[HSE06] Na6AtBr5 [C2/m]: calculated direct band gap = 4.54 eV, calculated energy gap including spin-orbit interaction = 3.92 eV, calculated smallest direct gap including spin–orbit coupling (SOC) = 3.92 eV